Computed values

r2SCAN+rVV10 predicts that KPH2Cl8 [P-1] has a hole eff. mass (5° from a) of 2.5 m_0, a hole effective mass at 20° from the normal to the ab plane of 7.1 m_0 and a hole mass m_h at 17 degrees from [011] of 29 m_0.
r2SCAN predicts that MnCoO₃ [R3] has a largest single-site spin moment (m_max) of 2.704 μB.
r2SCAN gives Ti4ZnPN2 [P-6m2] an average imaginary part of the interband relative permittivity (800–2500 nm) of 42.
r2SCAN predicts that Mo₄WCu₅Sr₁₀O₃₀ [C2/m] has a net magnetic moment μ of 0.00 μ_B/atom.
r2SCAN gives NbCoAl [P-62m] a Nb-site V_zz of -7.88 ×10²¹ V/m², a Nb quadrupolar asymmetry parameter η_Q of 0.78, an abs(C_Q) for Nb of 61.0 MHz, a highest NQR transition frequency for Nb of 9.65 MHz, an Al-site V_zz of 1.48 ×10²¹ V/m² and an Al quadrupolar asymmetry parameter η_Q of 0.02.
r2SCAN+rVV10 predicts that marcasite-type NiSb₂ (010)/cubic Ag₂MoO₄ (110) has a shortest distance across the interface of 1.91 Å and an interfacial dipole shift of -0.66 eV.
r2SCAN+rVV10 gives F-43m AgI(111)A on P63/mmc MoTe2(0001), fit 2 a separation work of 0.238 J/m^2, a shortest distance across the interface of 3.05 Å and an interfacial dipole shift of 0.943 eV.
r2SCAN gives Nb₃Ti [P4/mmm] a Drude plasma energy ħΩ_p of 6.07 eV, a v_F,rms of 4.45 ×10⁵ m/s, a ρ·λ of 6.47 ×10⁻¹⁶ Ω m², a lowest Drude plasma frequency of 5.64 eV, an ω_p,max of 6.86 eV and an electrical resistivity times electron mean free path (ρ·λ) for transport along the best axis of 4.91 ×10⁻¹⁶ Ω m².